{"compound": "BaFS₂Sb", "space_group": "P1̄", "method": "r2SCAN+rVV10", "exfoliation energy [meV/Å²]": 20.7, "exfoliation energy [meV/atom]": 39, "layer ionisation energy [eV]": 5.94}
{"compound": "GdCl3", "space_group": "C2/m", "method": "r2SCAN+rVV10", "exfoliation energy [meV/Å²]": 9.3, "exfoliation energy without the dispersion term [meV/Å²]": 1.67}
{"compound": "BiBr₃ (bismuth tribromide)", "space_group": "C2/m", "method": "r2SCAN+rVV10", "exfoliation energy [meV/Å²]": 10.8, "exfoliation energy [meV/atom]": 60, "layer ionisation energy [eV]": 7.44}
{"compound": "PtO2", "space_group": "Cmce", "method": "r2SCAN+rVV10", "exfoliation energy [meV/Å²]": 25.3, "exfoliation energy [meV/atom]": 71, "exfoliation energy from a better stacking [meV/Å²]": 28.4}
{"compound": "ReBr3", "space_group": "R-3m", "method": "r2SCAN+rVV10", "exfoliation energy [meV/Å²]": 12.5, "exfoliation energy [meV/atom]": 51, "layer ionisation energy [eV]": 6.56}
{"compound": "ClLuSe", "space_group": "Pmmn", "method": "r2SCAN+rVV10", "exfoliation energy [meV/Å²]": 14.1, "exfoliation energy [meV/atom]": 51, "layer ionisation energy [eV]": 6.39, "layer electron affinity [eV]": 3.73}
{"compound": "BrIRh₂S₂", "space_group": "Cm", "method": "r2SCAN+rVV10", "exfoliation energy [meV/Å²]": 17.9, "exfoliation energy [meV/atom]": 68, "layer step in vacuum level [eV]": 0.51, "layer thickness between outermost nuclei [Å]": 3.13}
{"compound": "UH₄C₈O₆", "space_group": "P1̄", "method": "r2SCAN+rVV10", "exfoliation energy [meV/Å²]": 15.6, "exfoliation energy [meV/atom]": 41, "layer ionisation energy [eV]": 7.35, "layer electron affinity [eV]": 4.75}